Calculations on C28H24N2O2S (C2) with r2SCAN+rVV10 yield a VB1–VB2 splitting of 0.07 eV.

Calculations on Ag3 Pt2 (#71) with DFT-LDA yield a formation energy from the elements of 0.05 eV/atom.